Calculated properties

- AcOs₂P₂ [I4/mmm]: DFT (PBE) crystallographic density Dx 11.62 g/cm3, decomposition energy (negative if stable) 21 meV atom⁻¹, cohesive energy (E_coh) 6.23 eV atom⁻¹, density of states at the Fermi level 0.63 per eV per atom
- NiAs-type SnCu: DFT (PBEsol) N(E) within ~0.2 eV of EF 0.313 states/eV per atom, Fermi velocity averaged over the Fermi surface 11.32 10⁵ m/s, ħω_p (directional average) 8.212 eV, in-plane Drude plasma frequency 8.546 eV, ħω_p,c 7.499 eV, mean ρ0 × λ over crystal directions 8.998 10⁻¹⁶ Ω m²
- Heusler YPd₂In: linear response in PBEsol electron-phonon mass enhancement parameter λ 0.59
- Pb₂Os(CN)₆ [P3̄]: r2SCAN+rVV10 εs 12
- Mn₂(CN₂)N [R3̄m]: r2SCAN meta-GGA highest magnetic moment on any atom 3.66 μ_B, volume magnetization μ0M 0.00 T, magnitude of the spin polarisation P at the Fermi energy 0.0 %, energy by which FM order is favored over the best competing order -153 meV per magnetic atom
- SnP₃ [R3̄m]: linear response in PBEsol electron-phonon mass enhancement parameter λ 0.42
- Zr₃OS [Cmcm]: DFT (PBE) shear modulus of elasticity 54 GPa, modulus of elasticity 144 GPa
- MnAlCl₅ [C2/c]: r2SCAN+U crystallographic density Dx 2.26 g/cm3, decomposition energy (negative if stable) 20 meV atom⁻¹
- BaLaCuO₄ [I4mm]: r2SCAN meta-GGA crystallographic density Dx 6.83 g/cm3, cohesive energy (E_coh) 5.46 eV atom⁻¹
- 3C-Ag: WC Fermi velocity averaged over the Fermi surface 14.12 10⁵ m/s, ħω_p (directional average) 9.198 eV, mean ρ0 × λ over crystal directions 8.372 10⁻¹⁶ Ω m² [measured: plasma energy 9.01 eV]
- VTiC₂ [P4/mmm]: DFT-LDA lowest ω_opt(Γ) (< 0 if imaginary) 297.4 1/cm
- HfZrSiN₃ [I4mm]: DFT (PBEsol) (remark: without LO-TO splitting) top zone-centre optical mode 708 1/cm